Calculated properties

A15 GaMo3 (space group Pm-3n); r2SCAN0; unit cell volume: 117.9 Å³; number of formula units Z: 2; volume per atom: 14.74 Å³
monoclinic lanthanum yttrium ruthenium antimonide LaYRu4Sb4 (space group C2/m); MACE-MPA-0 (machine-learned potential); volume of the unit cell: 427.8 Å³; number of atoms in the cell: 20
rhombohedral cesium rubidium sodium fluoride Cs4Rb3NaF8 (space group R-3m); r2SCAN; volume of the conventional unit cell (hexagonal axes): 1125 Å³; number of formula units Z: 3
monoclinic cobalt platinum nickel silicide CoPt4Ni3Si4 (space group Pm); r2SCAN; volume of the unit cell: 151.9 Å³; number of atoms in the cell: 12
tetragonal sodium manganese iron oxide NaMn2FeO4 (space group I-42m); r2SCAN; unit cell volume: 205.9 Å³; number of atoms in the cell: 16
triclinic lanthanum cobalt chromium oxide La2CoCrO6 (space group P-1); r2SCAN+U; volume of the unit cell (Z = 1): 118.9 Å³
B2 NiSi (space group Pm-3m); PBE; cell volume V: 22.91 Å³; number of formula units Z: 1
tetragonal rubidium copper iron fluoride RbCuFeF7 (space group P4mm); r2SCAN; conventional cell volume: 146.6 Å³; number of formula units Z: 1
orthorhombic Al3P2As (space group Imm2); PBE; unit cell volume (12 atoms): 261.3 Å³; volume per atom: 21.78 Å³
tetragonal chromium cobalt germanide CrCo2Ge (space group P4/mmm); PET-OMat-S (machine-learned potential); cell volume: 47.39 Å³; number of formula units Z: 1
tetragonal cesium silver carbide CsAgC2 (space group P4/mmm); rMS-RPBEl; volume of the unit cell (4 atoms): 134.0 Å³
NbGa3 (space group I4/mmm); PET-OMAD-S (machine-learned potential); unit cell volume (Z = 2): 123.6 Å³
orthorhombic YB3O6 (space group Ibam); r2SCAN; unit-cell volume (Z = 4): 391.6 Å³
Ruddlesden–Popper Cd2Cs3Cl7; SevenNet-0 (machine-learned potential); unit cell volume: 797.0 Å³; number of atoms in the cell: 24
cubic technetium iron silicide Tc2FeSi (space group Fm-3m); r2SCAN; conventional cell volume (Z = 4): 205.3 Å³; volume per atom: 12.83 Å³
rhombohedral iron cobalt rhodium arsenide Fe3Co3RhAs (space group R-3m); r2SCAN; unit cell volume (hexagonal axes): 294.5 Å³; number of formula units Z: 3; volume per atom: 12.27 Å³